First-principles data

[r2SCAN] CuAgSbO3 in No. 7, pressurized to 5 GPa: harmonic average of the effective mass of holes over crystal directions = 2.556 m_e
[r2SCAN] BaMgH4 in No. 63: formation energy from the elements = -0.50 eV atom⁻¹
[r2SCAN] SrAu(SeO3)2 in C2/c: bulk modulus K = 47 GPa
[PBEsol] ordered Hf0.5Ti0.5Zn in No. 225 (remark: without LO-TO splitting): highest-frequency Γ mode without LO–TO splitting = 223 cm-1